SnZn₃O (No. 221) by optB88-vdW → unit cell volume (5 atoms) 80.19 Å³
MgInBr3 (Pm-3m) by r2SCAN → conventional cell volume (5 atoms) 147.6 Å³
GaCaLiN₂ (No. 14) by r2SCAN+rVV10 → unit cell volume 232.2 Å³, number of atoms in the cell 20
AlHg₃CuO₅ (No. 2) by r2SCAN+rVV10 → unit-cell volume 572.8 Å³, number of atoms in the cell 40, volume per atom 14.32 Å³
AlCoRuMn (No. 216) by mBEEF → volume of the conventional unit cell 195.1 Å³, number of formula units Z 4
In₄IrCo₃Fe₄Ti₄ (No. 215) by PBEsol → cell volume (16 atoms) 217.9 Å³
ReMoSrNaO₈ (No. 82) by HSE06 → cell volume V (Z = 2) 349.7 Å³
TiHfSiGe (No. 11) by r2SCAN → cell volume V 131.6 Å³, number of formula units Z 2, volume per atom 16.44 Å³
AlMoW₄ (No. 123) by PBEsol → unit cell volume (Z = 1) 92.70 Å³
LiCu3ZrTe4 (P-43m) by PET-OMat-S (machine-learned potential) → volume of the conventional unit cell 238.2 Å³, number of formula units Z 1
Nb3TaC3 (Cmcm) by HSEsol → unit cell volume 339.8 Å³, number of formula units Z 4, volume per atom 12.14 Å³
TiMoN (Imma) by SevenNet-l3i5 (machine-learned potential) (remark: doubtful: it relaxed to a cell whose proportions differ from the given one's by over 8%) → volume of the conventional unit cell 145.7 Å³, number of formula units Z 4, volume per atom 12.15 Å³
Ba2La2NbAs5 (P21/m) by r2SCAN → unit cell volume 607.4 Å³, number of formula units Z 2, volume per atom 30.37 Å³
ZnRbCsTe (No. 216) by WC → volume of the conventional unit cell 597.7 Å³, number of atoms in the cell 16, volume per atom 37.36 Å³
HgCd₅S₅Te (No. 156) by MS0 → unit cell volume (12 atoms) 325.5 Å³
AlInPd (No. 216) by PBEsol → unit cell volume (12 atoms) 231.4 Å³, volume per atom 19.29 Å³
Cd₄SSe₂Te (No. 8) by PET-OMAD-S (machine-learned potential) → cell volume V 457.9 Å³, number of formula units Z 2, volume per atom 28.62 Å³
HfSc₂MgO₆ (No. 146) by SCAN → unit cell volume (hexagonal axes, Z = 3) 344.2 Å³, volume per atom 11.47 Å³
KNCO (No. 160) by LDA → cell volume (hexagonal axes, Z = 3) 213.8 Å³, volume per atom 17.82 Å³
ordered Cs₀.₅K₀.₅TlF₃ (No. 225) by r2SCAN → unit cell volume (40 atoms) 818.8 Å³, volume per atom 20.47 Å³
Zn₂Mg₂CsAs₃ (No. 47) by r2SCAN → unit-cell volume (Z = 1) 200.3 Å³
ordered In₀.₈Al₀.₂P₀.₄Sb₀.₆ (No. 44) by PET-MAD-S 1.6 (machine-learned potential) → volume of the conventional unit cell 595.8 Å³, number of atoms in the cell 20
NaCl-type LiBr by LDA → volume of the conventional unit cell 149.7 Å³, number of atoms in the cell 8, volume per atom 18.72 Å³
Tl₂CdC₆Se₂ (No. 186) by r2SCAN+rVV10 → cell volume 420.6 Å³, number of formula units Z 2
AlCu₂AgGeS₅ (No. 9) by r2SCAN → unit-cell volume (40 atoms) 774.8 Å³
Pb₂Cs₃F₇ (No. 15) by r2SCAN → unit cell volume (48 atoms) 1134 Å³
RbTl(H2PO4)2 (P21) by r2SCAN → cell volume (Z = 2) 418.2 Å³
BiNi₂Ho₂ (No. 65) by r2SCAN → unit-cell volume (Z = 2) 206.0 Å³
B₂PN (No. 123) by MACE-MPA-0 (machine-learned potential) → cell volume V 34.57 Å³, number of atoms in the cell 4, volume per atom 8.644 Å³
TiCuPt3Al (Amm2) by SOGGA → volume of the conventional unit cell 171.4 Å³, number of formula units Z 2
TcBaO₄Cl (No. 12) by r2SCAN → unit-cell volume (28 atoms) 652.7 Å³
Al₈Y₃Ca (No. 160) by r2SCAN → cell volume (hexagonal axes) 732.8 Å³, number of atoms in the cell 36